DFT results

r2SCAN+U gives F7Li7Mn2O2 in #139 a total magnetic moment of 0.00 μB/formula unit. r²SCAN gives O6PdV2 in #146 (remark: another spin order may be lower) a total magnetic moment of 0.67 μB/formula unit. r2SCAN+rVV10 gives ScZn2 in P6/mmm a total magnetic moment of 0.00 μB/formula unit. PBEsol+SOC gives K2MnI6 in Fm-3m (remark: another spin order may be lower) a total magnetic moment of 3.19 μB/formula unit.